Calculated properties

r2SCAN predicts that monoclinic Ba4O12PoRu3 [C2/m, No. 12] has a barium 5p occupation number per atom of 5.9, an occupied Ba 5p band center relative to the valence band maximum of -12.37 eV, a ruthenium 4d occupation number per atom of 5.9, an occupied Ru 4d band center relative to the valence band maximum of -3.66 eV, a polonium 6p occupation number per atom of 1.5 and an occupied Po 6p band center relative to the valence band maximum of -6.36 eV.
r2SCAN predicts that C15H12CdN4O4 [P-1] has a r2SCAN band gap before spin-orbit correction of 3.41 eV.
r2SCAN gives monoclinic Ca2Ga6Zn [C2/m, No. 12] an average Bader volume per Ca atom of 14.4 Å³, an average Bader volume per Zn atom of 18.2 Å³ and an average Bader volume per Ga atom of 21.6 Å³.
r2SCAN+U shifted to the HSE06 gap predicts that Cs2LiCoO4 [Fddd] has a calculated absorption onset relative to the band gap of 0.00 eV, a direct-transition absorption coefficient α(589 nm) of 0.00 per μm and an ideal solar cell efficiency for a 0.5 μm thick absorber with direct absorption only of 13.1 %.